First-principles data

Within r2SCAN+rVV10 with HSE06 band edges, trigonal HfS2 (0001) on top of rhombohedral InSe (0001), lattice match 2 is found to have a valence band offset (HfS2 relative to InSe) of -0.991 eV and a conduction band offset (HfS2 relative to InSe) of -0.269 eV.

Within PBEsol+D3(BJ), BaHgBiH [P4/nmm] is found to have an electronic density of states near the Fermi level (within about 0.2 eV) of 0.184 states/eV per atom.

BaVO2(PO4) [P21/c, no. 14] was studied in r2SCAN, where its highest infrared-active longitudinal optical mode frequency equals 1153 cm-1.

Within HSE06, a P-on-O substitution in a-O0.6La0.2Al0.2 (site-to-site average) (remark: this method missed its lab check; a learned potential made the glass; only 3 of 6 sites gave a value) is found to have a vertical charge transition level above the VBM, charge +1 to 0 of 5.28 eV and an Ec − E_vert(+1→0) of -0.01 eV.

Within r2SCAN, CoAuCuBi3 [P-3m1, no. 164] (-2.4% equibiaxial strain in (11-20)) is found to have an average volume per atom of 21.4 Å³/atom.

Within PBEsol, Ba2PtInO6 [Fm-3m] is found to have an electronic density of states near the Fermi level (within about 0.4 eV) of 0.560 states/eV per atom.

a-As38S62 was studied in r2SCAN+rVV10 (remark: a learned potential made the glass), where its density d equals 3.04 g/cc.

BaDy2CoO5 [Immm] was studied in r2SCAN+U, where its bulk modulus K equals 145 GPa.